DFT results

[r2SCAN+rVV10] monoclinic RbSn4S8 (space group C2/m), at 600 K: cubic-to-harmonic force ratio in percent at classical thermal displacements = 27, Γ_4ph as a percentage of Γ_total for heat-carrying phonons = 14, coherences' conductivity κC as a percentage of total lattice thermal conductivity = 15
[r2SCAN+rVV10] monoclinic P2Se (space group P21/m), at 300 K: cubic-to-harmonic force ratio in percent at classical thermal displacements = 16, Γ_4ph as a percentage of Γ_total for heat-carrying phonons = 8, coherences' conductivity κC as a percentage of total lattice thermal conductivity = 1